Simulation summary

orthorhombic Rb2PdF3Br (Amm2) by PBEsol -> conventional cell volume 314.0 Å³, number of atoms in the cell 14
monoclinic Ag2SiF6 (C2/m) by r²SCAN -> conventional cell volume 233.3 Å³, number of formula units Z 2, volume per atom 12.96 Å³
trigonal LiVTe2 (P-3m1) by PBEsol -> conventional cell volume 337.1 Å³, number of atoms in the cell 16, volume per atom 21.07 Å³
monoclinic KCrSnS4 (Pm) by r²SCAN+rVV10 -> conventional cell volume (Z = 1) 169.0 Å³, volume per atom 24.14 Å³
hexagonal YZn5 (P6/mmm) by SevenNet-l3i5 (machine-learned potential) -> conventional cell volume (6 atoms) 103.3 Å³, volume per atom 17.22 Å³
monoclinic In2GaAsP2 (Cm) by r²SCAN -> conventional cell volume (12 atoms) 274.3 Å³
orthorhombic In2Po2Te (Imm2) by r²SCAN+rVV10 -> conventional cell volume 376.6 Å³, number of atoms in the cell 10, volume per atom 37.66 Å³
Ru2ZnAl3 (Cmmm) by PBEsol -> conventional cell volume (Z = 2) 161.7 Å³